formula & space group & case & method & remark & result \\
\hline
Sc₂FeAl₈ & P4/mmm, #123 & - & DFT-r2SCAN & - & electronic density of states at the Fermi level N(EF) 0.30 per eV per atom \\
AlPS₄ & P4̄2c, #112 & sulfur antisite on the aluminum site & r²SCAN+rVV10 with HSE06 band edges & - & number of unpaired electrons in the +1 charge state 0.00; number of unpaired electrons in the 0 charge state 1; number of unpaired electrons in the -1 charge state 0.00 \\
BaSrMgAsP & Cmc21 & - & r²SCAN+rVV10 & - & energy above the convex hull 3 meV atom⁻¹; E_coh 3.79 eV/atom; mass density 4.06 g cm⁻³ \\
TbCuPb & P63mc & - & DFT-r2SCAN & - & N(EF) including spin-orbit coupling 0.12 per eV per atom \\
LiTlHPO₃ & C2, #5 & electron transport & r²SCAN+SOC & - & S at carrier concentration 1e+18 cm⁻³ and T = 900 K -781 μV/K; S at carrier concentration 1e+19 cm⁻³ and T = 900 K -583 μV/K; S at carrier concentration 1e+20 cm⁻³ and T = 900 K -384 μV/K; S at carrier concentration 1e+21 cm⁻³ and T = 900 K -184 μV/K \\
3R-WSe₂ & R3m, #160 & - & r²SCAN+SOC & The undoped crystal's own electrons and holes change the coefficient by 10 μV/K or more up to 10¹⁸ per cm³ at 900 K, and the second set's often at heavier doping and lower temperature too. Those values hang on the gap, and on giving electrons and holes the same relaxation time. r2SCAN usually makes a gap too narrow. HSE06 gives these bands a gap of 1.36 eV & intrinsic a-axis conductivity per unit relaxation time (σa/τ) at T = 600 K 0.00032 ×10¹⁸ per Ω m s; intrinsic a-axis conductivity per unit relaxation time (σa/τ) at T = 900 K 0.019 ×10¹⁸ per Ω m s; undoped electrical conductivity over relaxation time along the c axis at 600 K 0.00027 ×10¹⁸ per Ω m s; undoped electrical conductivity over relaxation time along the c axis at 900 K 0.014 ×10¹⁸ per Ω m s \\
CaNi₃As₂ & C2/m, #12 & - & DFT-r2SCAN & - & electronic density of states at the Fermi level N(EF) 0.53 per eV per atom \\
Ca₂TiPt₄Ge₃ & P4̄m2, #115 & - & DFT-r2SCAN & - & 3d-projected local density of states at the Fermi level per eV per calcium atom 0.29; 3d-projected local density of states at the Fermi level per eV per titanium atom 1.28; 5d-projected local density of states at the Fermi level per eV per platinum atom 0.32; 4s-projected local density of states at the Fermi level per eV per germanium atom 0.037; 4p-projected local density of states at the Fermi level per eV per germanium atom 0.42 \\
HfNbGaC & P3̄m1, #164 & - & DFT-r2SCAN & - & Vzz at the Hf nucleus 10.7 ×10²¹ V/m²; Hf quadrupolar asymmetry parameter ηQ 0.00; Hf quadrupolar coupling constant CQ (absolute value) 869 MHz; frequency of the uppermost Hf NQR line 186 MHz; Vzz at the Nb nucleus 0.42 ×10²¹ V/m²; Nb quadrupolar asymmetry parameter ηQ 0.00 \\
LaRu₂SiAs & I4mm, #107 & - & DFT-r2SCAN & - & Vzz at the La nucleus -11.7 ×10²¹ V/m²; La quadrupolar asymmetry parameter ηQ 0.00; La quadrupolar coupling constant CQ (absolute value) 58.1 MHz; frequency of the uppermost La NQR line 12.5 MHz; Vzz at the Ru nucleus -2.57 ×10²¹ V/m²; Ru quadrupolar asymmetry parameter ηQ 0.44 \\
Fe₃NbV₂(PO₄)₆ & R3, #146 & - & r²SCAN+U & - & width of the fully spin-polarized energy window below the VBM 0.32 eV; width of the fully spin-polarized energy window above the CBM 0.22 eV \\
MnRu₄Ge₃ & I4/mmm, #139 & - & optB88-vdW & - & near-Fermi-level density of states (DOS, window half-width ≈ 0.4 eV) 0.503 states/eV per atom; largest atomic spin magnetic moment 3.021 μ_B \\
BiSbTe₃ & P2/m, #10 & - & r²SCAN+rVV10 & - & Vzz at the Bi nucleus 4.73 ×10²¹ V/m²; Bi quadrupolar asymmetry parameter ηQ 0.13; Bi quadrupolar coupling constant CQ (absolute value) 48.3 MHz; frequency of the uppermost Bi NQR line 8.04 MHz \\
(100)-oriented HfTiNb₃Tc surface & P4mm, #99 & - & DFT-PBEsol & - & specific surface energy 2.35 J/m^2 \\
ZrTi3C4 & Pm-3m & - & HISS+SOC & - & near-Fermi-level density of states (DOS, window half-width ≈ 0.2 eV) 0.059 states/eV per atom \\
Fr₆BaCl₈ & Fm3̄m, #225 & - & r²SCAN+rVV10 & - & electron density-of-states effective mass 0.41 m0; Nc at 300 K 6.7e+18 per cm³; ΔE to next CB 0.89 eV; hole effective mass mh* 1.8 m0; hole DOS mass mdh 9.8 m0; effective DOS Nv (T = 300 K) 7.7e+20 per cm³ \\
Mn2GaC MAX phase & P63/mmc & - & DFT-r2SCAN & - & unscreened Drude plasma frequency ħω_p 2.62 eV; minimum Drude plasma frequency over polarization directions 2.13 eV; lowest-energy plasmon 13.41 eV; fraction of incident sunlight absorbed by an opaque specimen 46 %; daylight transmittance of a 10 nm film 18 %; spectral width of the indefinite-permittivity range 0.00 eV \\
NbMo₆Cr & Cmmm, #65 & - & DFT-r2SCAN & - & atomic volume 15.4 Å³/atom \\
Lu5Y3O12 & I212121 & at 600 K & DFT-r2SCAN & - & 50% thermal conductivity accumulation frequency 50 1/cm; 90% thermal conductivity accumulation frequency 94 1/cm \\
SrLaZnRuO₆ & Pc, #7 & - & DFT-HSE06 & - & theoretical energy band gap 2.77 eV \\
Y₃Ag₃SbS₈ & R3̄m, #166 & - & DFT-r2SCAN & - & ΔHf -1.25 eV/atom \\
Ta₄W₅Re₃C₈N₄ & Imm2, #44 & - & DFT-r2SCAN & - & bulk modulus B 395 GPa \\
Y₃MnIr₈ & R3m, #160 & - & DFT-r2SCAN & - & atomic volume 17.4 Å³/atom \\
CrV₂O₄ & I4₁/a, #88 & - & r²SCAN+U & - & volume magnetization μ0M 1.25 T \\